Within DFT (PBE), hexagonal Al4P2S3 in P-6m2 is found to have a unit cell volume (Z = 1) of 171.5 Å³.
Within r2SCAN meta-GGA, orthorhombic AlGd2Ge2 in Immm is found to have a unit cell volume (10 atoms) of 217.6 Å³.